{"compound": "ScAl(BO3)2", "space_group": "R-3", "system": "temperature: 300, grain: 20", "method": "Boltzmann equation in the hybrid HSE06", "average lattice thermal conductivity at 300 K from the Boltzmann transport equation (HSE06) [W/m·K]": 20.88, "lowest principal lattice thermal conductivity (LTC) at 300 K from an HSE06 phonon BTE calculation [W/m·K]": 18.97, "κ_ph anisotropy ratio (max/min, 300 K, HSE06-BTE)": 1.15, "average fractional linewidth Γ/ω at T = 300 K from the HSE06 phonon BTE [%]": 0.84, "HSE06 BTE fraction of phonon thermal conductivity arising from intermode tunneling at 300 K [%]": 1.76, "orientation-averaged phonon thermal conductivity at 300 K for a crystallite size of 20 nm, calculated with the HSE06 hybrid functional [W/m·K]": 8}